| Formula | Symmetry | Case | Theory | Remark | Result |
|---|---|---|---|---|---|
| Nb2NiRuSn2 | I-42d | C on Sn's site, in the growth that favours it most | r2SCAN with HSE06 band edges | - | E_f(q = +4, EF = E_VBM) 4.22 eV; E_f(q = +3, EF = E_VBM) 4.48 eV; E_f(q = +1, EF = E_VBM) 5.35 eV; E_f(q = 0, EF = E_VBM) 5.43 eV |
| silicon(IV) selenide | I4/mcm, #140 | Se-on-Si antisite, optimal growth conditions for forming the defect | r2SCAN+rVV10 with HSE06 band edges | further charges may be stable | E_f(q = 0, EF = E_VBM) 1.65 eV; E_f(q = -1, EF = E_VBM) 3.29 eV; E_f(q = -2, EF = E_VBM) 5.44 eV |
| GeRuS | Pmn21, #31 | holes | r2SCAN + spin-orbit coupling | The undoped crystal's own electrons and holes change the coefficient by 10 μV/K or more up to 10¹⁸ per cm³ at 600 K and up to 10¹⁹ at 900 K, and the second set's often at heavier doping and lower temperature too. Those values, of which some even have their sign reversed, hang on the gap, and on giving electrons and holes the same relaxation time. r2SCAN usually makes a gap too narrow. HSE06 gives these bands a gap of 1.34 eV | peak thermoelectric power factor per relaxation time at 300 K 8.1 ×10¹⁰ W/(m K² s); peak thermoelectric power factor per relaxation time at 600 K 19 ×10¹⁰ W/(m K² s); peak thermoelectric power factor per relaxation time at 900 K 29 ×10¹⁰ W/(m K² s) |
| Mo0.5W0.5Te2 on MoSe2 | - | - | r2SCAN+rVV10 with HSE06 band edges | this method failed a lab check: barrier for holes | valence band offset ΔEv (positive if lower in Mo0.5W0.5Te2) -0.631 eV |
| Ti4MoRu3 | P4/mmm | - | r2SCAN | - | main component Vzz of the EFG tensor at Mo 3.50 ×10²¹ V/m²; η of the EFG at Mo 0.00; unsigned quadrupole coupling constant (QCC) of Mo 1.86 MHz; max. NQR freq. (Mo) 0.558 MHz |
| RbK2AgO2 | Pnnm, #58 | - | r2SCAN shifted to the HSE06 gap | - | refractive index along the a axis at 589 nm 1.88; refractive index n along [010] at λ = 589 nm 1.90; refractive index nc at 589 nm 1.82 |
| SrNiRhCu | R3m, #160 | - | r2SCAN | - | DOS at the Fermi level 0.59 per eV per atom |
| Ba12Lu5Bi9O42 | C2/m | - | r2SCANh | - | theoretical energy gap 0.00 eV |